DFT results

At the r²SCAN with HSE06 band edges level, the point defect N_Sn in orthorhombic Sr₂Sn (space group #62) (optimal growth conditions for forming the defect) shows a formation energy with Fermi level at valence band top (charge +1) of 0.90 eV, a formation energy with Fermi level at valence band top (charge 0) of 1.23 eV, a formation energy with Fermi level at valence band top (charge -1) of 2.04 eV and a formation energy with Fermi level at valence band top (charge -2) of 2.79 eV.
At the r²SCAN level, AgP4N7 (space group Pmn21) shows a hole mass (along a) of 3.3 m_e, a hole mass (along c) of 4.2 m_e and a hole mass (along b) of 6.0 m_e.
According to r²SCAN, orthorhombic Pd₄AlGe (space group #26) has a unscreened plasma energy of free electrons of 3.63 eV, a least unscreened plasma energy over polarisations of 2.65 eV, a lowest plasmon of 17.30 eV, a plasmonic quality −ε1/ε2 at 633 nm of 0.34, a sunlight absorbed by an opaque piece of 40 % and a daylight through a 10 nm film of 25 %.
At the r²SCAN+U level, BaMnTeO6 (space group P312) shows an electron density of states mass of 11 m_e, an effective density of conduction states at 300 K of 9.2e+20 per cm³, a distance to the next conduction band of its spin of 0.12 eV, a hole mass of 17 m_e, a hole density of states mass of 14 m_e and an effective density of valence states at 300 K of 1.3e+21 per cm³.
At the r²SCAN level, tetragonal Ba₄Mg₈SnBiAs₆ (space group #121) shows a volume of 26.6 Å³/atom.
According to r²SCAN+rVV10, the (102) surface of LiLaBi2 (space group P4/nmm) (ending in LiLaBi over Bi) has an outer atoms move out from slab middle (La) of -0.34 Å, an outer atoms move out from slab middle (Li) of 0.11 Å and an outer atoms move out from slab middle (Bi) of 0.09 Å.
At the r²SCAN level, monoclinic Ag₃Ga₂Al₂ (space group #12) shows a width of hyperbolic range of 0.00 eV and a mean interband ε2 from 800 to 2500 nm of 39.
According to r²SCAN + SOC, holes in K2Zr(BO3)2 (space group R-3m) has a Seebeck coefficient at 900 K (doping 1e+18 per cm³) of 733 μV/K, a Seebeck coefficient at 900 K (doping 1e+19 per cm³) of 534 μV/K, a Seebeck coefficient at 900 K (doping 1e+20 per cm³) of 337 μV/K and a Seebeck coefficient at 900 K (doping 1e+21 per cm³) of 146 μV/K.
According to r²SCAN, the 121Sb Mössbauer spectrum of NbV5Sb2 (space group P-4m2) has an isomer shift against InSb (Sb) of 3.49 mm/s, a quadrupole coupling (Sb) of 1.46 mm/s, a field gradient Vzz (Sb) of -3.32 ×10²¹ V/m² and a field gradient's asymmetry (Sb) of 0.15.
At the r²SCAN level, monoclinic BaMoTeO₅F₂ (space group #14) shows an energy above hull of 0.0 meV/atom, a cohesive energy of 5.02 eV/atom, a density of 5.20 g/cm³ and a formation energy with spin-orbit coupling of -2.427 eV/atom.
At the HSE06 level, the point defect Nb_Zr in orthorhombic lead zirconium oxide shows an emission width at 300 K (hole capture at charge 0) of 0.68 eV.
According to M06-SX, hexagonal EuAuGe (space group #187) (remark: doubtful) has a density of states within about 0.2 eV of the Fermi level of 0.178 states/eV per atom.